Computed values

Task: estimate the HSE06 result for Hf3N (P6322).
Answer: computed electronic band gap 0.00 eV

Task: estimate the r2SCAN+U result for Na5CrP2O8F2 (P-3, trigonal).
Answer: 300 K effective density of valence-band states N_V 1e+21 cm⁻³, ΔE to next VB (same spin) 0.00 eV and E_VBM − E_VBM(opposite spin) 0.65 eV

Task: estimate the r2SCAN+U result for CoZnPbF6 (P-31c, trigonal).
Answer: net spin moment 0.33 μB/atom

Task: estimate the r2SCAN result for RhNi2Ti2 (P4/mbm, tetragonal).
Answer: CIELAB lightness L* 78, redness (a*) 0.00, yellowness (b*) -5 and CIELAB chroma C* 5

Q: What does r2SCAN give for PuNb2O8 (C2/m)?
A: The d_NN(Pu–O) is 1.75 Å and the d_NN(Nb–O) is 1.83 Å.

Task: estimate the HSE06 result for the Cl(Te)–Cl(Te) complex in zinc blende cadmium telluride.
Answer: binding energy of the complex for (Cl(Te)-Cl(Te))^{+2} from Cl(Te)^{+1} + Cl(Te)^{+1} (positive = bound) -0.20 eV

Task: estimate the MACE-MPA-0 (machine-learned potential) result for ordered CdBeS1.5Se0.5 (R3m, rhombohedral) (-1.5% axial strain in the [1-100] direction).
Answer: strain energy E_s 0.935 meV atom⁻¹ and σ (uniaxial, tension positive) -0.957 GPa

Q: What does r2SCAN+rVV10 give for C8H14B2F8N2 (P21/c, monoclinic)?
A: The electron density-of-states effective mass is 8.6 m0, the CB effective density of states at 300 K is 6.4e+20 cm⁻³, the E_CB2 − E_CB1 is 0.00 eV, the hole effective mass m_h* is 33 m0, the m*_DOS,h is 13 m0 and the 300 K effective density of valence-band states N_V is 1.2e+21 cm⁻³.

Task: estimate the SevenNet-l3i5+D3(BJ) (machine-learned potential) result for SnSTe (I212121, orthorhombic) (remark: doubtful: it relaxed to a cell whose proportions differ from the given one's by over 8%).
Answer: V/N 32.9 Å³ per atom

Q: What does AM05 give for La2Co3AgSi4 (C222) (remark: doubtful: it includes the strain energy of another functional's geometry)?
A: The formation enthalpy is -0.64 eV atom⁻¹.

Task: estimate the r2SCAN with HSE06 band edges result for a substitutional Sm impurity at the Ag site in orthorhombic AgCuS (Pnma) (remark: further charges may be stable; 4f levels left out).
Answer: (+2/+1) double donor level above the valence band 0.71 eV, (+2/+1) double donor level below the conduction band 0.51 eV, (+1/0) donor level above the valence band 0.96 eV and (+1/0) donor level below the conduction band 0.26 eV

Q: What does r2SCAN give for Y2Co2Al (Cmmm)?
A: The net spin moment is 0.00 μB/atom.

Q: What does r2SCAN give for BiLaO3 (R-3, rhombohedral)?
A: The E_above_hull is 84 meV atom⁻¹, the atomization energy per atom is 5.40 eV atom⁻¹, the density ρ is 7.60 g/cm³ and the formation energy with SOC is -2.368 eV atom⁻¹.

Task: estimate the HSE06 + spin-orbit coupling result for the Ge–AlAs1−xSbx (x = 0.0625) heterointerface on Ge(110).
Answer: valence band discontinuity ΔE_v (positive if higher in Ge) 1.080 eV, computed band gap E_g of Ge 0.716 eV and computed band gap E_g of AlAs0.9375Sb0.0625 1.763 eV

Task: estimate the PBEsol result for Ga substituting for Pb in RbPbAs (P63mc) (1 in 8).
Answer: computed maximum gap around the Fermi energy 0.357 eV and computed E_LUMO − E_HOMO 0.000 eV

Task: estimate the r2SCAN result for IrMgF6 (R-3, rhombohedral).
Answer: G-modulus 28.7 GPa, Young's modulus 66.4 GPa, Poisson ratio (ν) 0.16, density ρ 5.51 g/cm³, bulk modulus under hydrostatic loading 28.4 GPa and A^U 3.4

Q: What does PBEsol give for InNdOSe2 (P4/nmm, tetragonal) (at a pressure of 1.5 GPa)?
A: The N(E) within ~0.2 eV of E_F is 1.284 states/eV per atom, the spin polarization near E_F is 91.44 % and the highest spin magnetic moment among all atomic sites is 2.817 μB.

Q: What does r2SCAN with HSE06 band edges give for a B(Si) center in Al2CaSiO6 (Cc, monoclinic)?
A: The full width at half maximum of the emission band at 300 K for electron capture at charge 0 is 0.76 eV.

Q: What does r2SCAN+rVV10 with HSE06 band edges give for a H(i) center in SiSeS (Cmmm, orthorhombic)?
A: The (+1/-1) transition level above the valence band is 1.73 eV and the (+1/-1) transition level below the conduction band is 1.31 eV.

Task: estimate the r2SCAN result for ZnAu2La (Cmcm, orthorhombic).
Answer: product of resistivity and electron mean free path along the least favourable axis 15.9 ×10⁻¹⁶ Ω m²

Q: What does HSE06 give for ordered TlMg0.5Cd0.5Br3 (R-3, rhombohedral)?
A: The computed electronic band gap is 3.25 eV.

Q: What does r2SCAN give for Au6Pd5Sc (Immm, orthorhombic)?
A: The average Sc Bader charge is 1.74 e, the average Pd Bader charge is -0.05 e and the average Au Bader charge is -0.25 e.

Task: estimate the r2SCAN result for AgPdBa2 (Fm-3m, cubic).
Answer: unscreened plasma energy of the conduction electrons 4.43 eV, lowest plasmon excitation energy 1.15 eV, onset of interband transitions 1.37 eV, transparency bandwidth above the plasmon resonance 0.22 eV, fraction of incident sunlight absorbed by an opaque specimen 51 % and VLT (10 nm film) 26 %

Q: What does r2SCAN give for Ir2Li6Ge (R-3m, rhombohedral)?
A: The unscreened plasma energy of the conduction electrons is 5.38 eV, the minimum principal-axis bare plasma energy ħω_p,min is 2.65 eV, the lowest plasmon excitation energy is 14.60 eV, the plasmonic FOM (−Re ε/Im ε) at 633 nm is 0.06, the fraction of incident sunlight absorbed by an opaque specimen is 43 % and the VLT (10 nm film) is 27 %.

Q: What does r2SCAN+U give for OsFeRbO6 (P312, trigonal)?
A: The mean Fe spin magnetic moment including the spin polarization it induces is 5 μB.

Q: What does r2SCAN+rVV10 shifted to the HSE06 gap give for C6H2O2N2Cl2 (P-1, triclinic)?
A: The RI (long-wavelength limit) is 1.98, the high-frequency dielectric constant is 3.91, the real refractive index (589 nm) is 2.20, the zero-frequency electronic birefringence Δn(0) is 0.815, the refractive-index anisotropy at 589 nm is 1.251 and the direct-transition absorption onset at α = 1 × 10⁴ cm⁻¹ is 2.55 eV.

Q: What does r2SCAN+rVV10 with HSE06 band edges give for an Al(Se) center in AlAuSe2 (Ibam, orthorhombic) (defect formation energy minimized over growth conditions)?
A: The formation energy in the +3 charge state with the Fermi level at the valence band maximum is 5.67 eV, the formation energy in the +2 charge state with the Fermi level at the valence band maximum is 5.06 eV, the formation energy in the +1 charge state with the Fermi level at the valence band maximum is 4.70 eV, the formation energy in the 0 charge state with the Fermi level at the valence band maximum is 5.38 eV, the formation energy in the -2 charge state with the Fermi level at the valence band maximum is 7.16 eV and the formation energy in the -3 charge state with the Fermi level at the valence band maximum is 8.83 eV.

Q: What does r2SCAN give for FeKIO6 (P312, trigonal)?
A: The atomization energy per atom is 3.66 eV atom⁻¹, the density ρ is 3.98 g/cm³ and the formation energy with SOC is -1.000 eV atom⁻¹.

Q: What does PBEsol give for a (110)-oriented surface of InPd4Ni2 (Cmmm, orthorhombic)?
A: The surface energy γ is 1.85 J/m2.

Q: What does r2SCAN give for CuPd9V2 (P4/mmm, tetragonal)?
A: The mean Bader atomic volume of vanadium is 9.9 Å³, the mean Bader atomic volume of palladium is 15.7 Å³ and the mean Bader atomic volume of copper is 11.6 Å³.

Q: What does HSE06 give for Zn2Cd3MgS6 (P3m1, trigonal) ((11-20) in-plane biaxial strain of -3%, no out-of-plane cell relaxation)?
A: The computed electronic band gap is 2.63 eV.

Q: What does r2SCAN+rVV10 give for melt-quenched amorphous (HfO2)0.514(La2O3)0.215(Al2O3)0.174(SiO2)0.097 (remark: a learned potential made the glass)?
A: The electronic dielectric constant is 3.75 and the static dielectric constant is 17.3.